Computed values

KCO2F [#8] / PBE0 / net moment 0.00 μB/formula unit
Ni8Sb [#139] / HSE12s / net magnetisation 6.58 μB per formula unit